When a (021)-oriented surface of LiWP2O7 [C2] is calculated with r2SCAN+U (remark: may be polar), the E_surf is 1.10 J/m^2. We ran DFT-PBEsol on a (110)-oriented surface of In2AsSe [P4/mmm] and found that its E_surf is 0.36 J/m^2. We ran HSE12s on a (110)-oriented surface of PdAuSn [I4mm] (15.0-Å-thick slab) (remark: doubtful: it includes the strain energy of another functional's geometry) and found that its E_surf is 0.48 J/m^2. When a (10-1)-oriented surface of Ca2WO5 [P21] is calculated with r2SCAN+U (remark: perhaps lowered by a distortion), the E_surf is 0.71 J/m^2. We ran DFT-r2SCAN on a (001)-oriented surface of Zr2Ta2C3 [C2/m] and found that its E_surf is 2.46 J/m^2. When a (11-20)-oriented surface of Ga4AlN2P3 [R3m] (7.2-Å-thick slab) is calculated with DFT-PBEsol, the E_surf is 0.57 J/m^2. When a (11-21)-oriented surface of Ni2Ge [P-62m] (spin-unpolarized) is calculated with DFT-r2SCAN, the E_surf is 1.52 J/m^2. We ran DFT-r2SCAN on the (010) surface of Ca4Ni3C5 [C2/m] (ending in Ca4Ni3C5 over Ca4Ni3C5) and found that its E_surf is 1.36 J/m^2.